Task: estimate the r2SCAN+D3(BJ) result for Al₂MgS₄ (R3̄m, rhombohedral).
Answer: unit cell volume (hexagonal axes, Z = 3) 426.4 Å³